DFT results

## barium bismuth oxide (BaBiO₃) (R3)
DFT (r2SCAN) results
computed widest gap in the density of states around EF: 1.997 eV
computed E_gap (HOMO-LUMO): 1.997 eV

## InMgF₅ (C2/c), Pb-for-In substitution, substituted fraction x = 1/4
DD-r2SCANH results
remark: doubtful
computed widest gap in the density of states around EF: 4.303 eV